Calculated properties

We ran r2SCAN+rVV10 shifted to the HSE06 gap on orthorhombic InK3Sb2 (space group Ibam) and found that its computed absorption threshold measured from the band-gap energy is 0.06 eV, its direct optical absorption onset E_onset at 10 μm⁻¹ is 1.71 eV, its direct absorption coefficient at 589 nm is 13 per μm and its maximum theoretical PV efficiency for a 0.5-micrometer-thick absorber (direct absorption only) is 30.7 %.
We ran r2SCAN+rVV10 shifted to the HSE06 gap on triclinic In2ZnTe3Se (space group P1) and found that its computed absorption threshold measured from the band-gap energy is 0.07 eV, its direct optical absorption onset E_onset at 10 μm⁻¹ is 2.49 eV, its direct absorption coefficient at 589 nm is 3.9 per μm and its maximum theoretical PV efficiency for a 0.5-micrometer-thick absorber (direct absorption only) is 26.7 %.
We ran r2SCAN shifted to the HSE06 gap on monoclinic W2CuYO8 (space group P2/c) and found that its computed absorption threshold measured from the band-gap energy is 0.21 eV, its direct optical absorption onset E_onset at 10 μm⁻¹ is 2.50 eV, its direct absorption coefficient at 589 nm is 0.00 per μm and its maximum theoretical PV efficiency for a 0.5-micrometer-thick absorber (direct absorption only) is 14.0 %.
We ran r2SCAN+U shifted to the HSE06 gap on AlWO4 (space group Cmmm) and found that its computed absorption threshold measured from the band-gap energy is 0.24 eV, its direct optical absorption onset E_onset at 10 μm⁻¹ is 3.07 eV, its direct absorption coefficient at 589 nm is 1.1 per μm and its maximum theoretical PV efficiency for a 0.5-micrometer-thick absorber (direct absorption only) is 12.6 %.